| crystal | symmetry | functional | average volume per atom [Å3/atom] |
|---|---|---|---|
| trigonal YLuAl2O6 | No. 164 | MACE-MPA-0 (machine-learned potential) | 11.7 |